Simulation summary

Calculations on Ir5InGa4 (P4/mmm) with r2SCAN yield an ε_1 at 633 nm of 1.1 and an imaginary relative permittivity (2nk) at 633 nm of 15.

Calculations on NiInPuO6 (P-31c) with r²SCAN+U yield an average electron effective mass of 4.80 mₑ.

Calculations on CuZnPtO4 (Imma) (evaluated at temperature T = 600 K) with r2SCAN yield a lattice thermal conductivity (κ_l) along [100] of 11 W m-1 K-1, a lattice thermal conductivity along the b axis of 18 W m-1 K-1 and a c-axis phonon thermal conductivity k_ph of 9.8 W m-1 K-1.

Calculations on Zr4ZnAs (P4/mcc) with r2SCAN yield an interband ε_2 averaged over 800–2500 nm of 40.

With r²SCAN+rVV10, we obtain for TeSe2 (P-3m1) (remark: has imaginary modes; without LO-TO splitting) a highest phonon wavenumber at q = 0 (without LO–TO splitting) of 218 cm-1.

With r2SCAN, we obtain for V12MoSn3 (Pmmm) a V 3d contribution to N(E_F) in states per eV per V atom of 1.21, a Mo 4d contribution to N(E_F) in states per eV per Mo atom of 0.34, a Sn 5s contribution to N(E_F) in states per eV per Sn atom of 0.016 and a Sn 5p contribution to N(E_F) in states per eV per Sn atom of 0.12.

Calculations on PdCu5Zn4 (C2/m) with r2SCAN yield a mean Bader basin volume V_Bader of Pd of 16.4 Å3, a mean Bader basin volume V_Bader of Cu of 12.3 Å3 and a mean Bader basin volume V_Bader of Zn of 12.0 Å3.

With r2SCAN, we obtain for Mn11Ge8 (Pnma) a stiffness matrix element C11 of 182 GPa, a stiffness matrix element C12 of 19.4 GPa, a stiffness matrix element C13 of 48.4 GPa, a stiffness matrix element C22 of 189 GPa, a stiffness matrix element C23 of 15.2 GPa and a stiffness matrix element C33 of 187 GPa.